Calculations on SiSn3 (P-4m2) with GFN1-xTB (tight binding) (remark: doubtful) yield a unit cell volume of 81.67 Å³ and a number of formula units Z of 1.
With PET-OMat-S (machine-learned potential), we obtain for Rh4Pd5 (I4/mmm) a cell volume of 264.7 Å³ and a number of formula units Z of 2.
Calculations on LiN2Ta (R-3m) with MACE-MPA-0+D3(BJ) (machine-learned potential) yield a conventional cell volume (hexagonal axes) of 150.0 Å³, a number of atoms in the cell of 12 and a volume per atom of 12.50 Å³.
Calculations on Mg2SeTe3Zn2 (P-4m2) with GGA-PBEsol yield a unit cell volume of 232.0 Å³ and a number of formula units Z of 1.
With GGA-PBEsol, we obtain for Bi2CaMg2 (P-3m1) a unit cell volume of 147.3 Å³, a number of formula units Z of 1 and a volume per atom of 29.45 Å³.
Calculations on CaCd3O4 (Cmmm) with MACE-MPA-0 (machine-learned potential) yield a volume of the unit cell of 218.8 Å³ and a number of formula units Z of 2.
With r²SCAN, we obtain for CeO4V (C2/m) a volume of the unit cell of 323.5 Å³ and a number of atoms in the cell of 24.
Calculations on CuPd5Ti2 (I4/mmm) with r²SCAN yield a conventional cell volume of 232.1 Å³ and a number of atoms in the cell of 16.
Calculations on Nb2O8TiV (Imm2) with PET-OMat-S (machine-learned potential) yield a unit cell volume (Z = 2) of 282.1 Å³ and a volume per atom of 11.76 Å³.
With r²SCAN, we obtain for Pd30Rh6Te23 (P1) a unit-cell volume (59 atoms) of 1262 Å³.
With WC, we obtain for rock-salt CdTe (Fm-3m) a volume of the unit cell (Z = 4) of 213.7 Å³.
Calculations on Ni4Pt7 (P-1) with PET-OMat-S (machine-learned potential) yield a volume of the unit cell (11 atoms) of 154.5 Å³.
Calculations on MgO2Zn (Cmmm) with rigid-ion Morse (force field) yield a unit-cell volume of 198.1 Å³ and a number of formula units Z of 4.
Calculations on δ-WN (P-6m2) with AM05 yield a cell volume of 20.18 Å³ and a number of formula units Z of 1.
With r²SCAN, we obtain for HSi (Pnma) a conventional cell volume of 244.2 Å³ and a number of atoms in the cell of 16.
With GGA-PBEsol, we obtain for CuAg3Al3 (R3) a cell volume V (hexagonal axes, 21 atoms) of 321.3 Å³.
Calculations on Ag5CuSb2Sn2 (Pm) with HSE yield a cell volume of 210.4 Å³ and a number of formula units Z of 1.
With r²SCAN, we obtain for Ca3Cu4Si2 (C2/m) a cell volume V of 350.5 Å³ and a number of atoms in the cell of 18.
Calculations on MoW3 (Pm-3n) with MACE-MPA-0 (machine-learned potential) yield a unit cell volume of 128.9 Å³ and a number of formula units Z of 2.
Calculations on C8H20O4P2Se5 (P-1) with r2SCAN+rVV10 yield a conventional cell volume (Z = 2) of 934.4 Å³ and a volume per atom of 11.98 Å³.
Calculations on AsB3Sb2 (P3m1) with PET-OMAD-S (machine-learned potential) yield a unit cell volume of 98.44 Å³, a number of atoms in the cell of 6 and a volume per atom of 16.41 Å³.
Calculations on GeS2Se6Sn3 (P3m1) with MACE-MPA-0+D3(BJ) (machine-learned potential) yield a cell volume of 287.2 Å³, a number of atoms in the cell of 12 and a volume per atom of 23.94 Å³.
Calculations on AlGaO7Zn4 (P6_3/mmc) with GGA-PBEsol yield a unit cell volume (Z = 2) of 286.4 Å³.
Calculations on Si2Ta2Zr (P4/mbm) with r²SCAN yield a cell volume of 164.9 Å³ and a number of atoms in the cell of 10.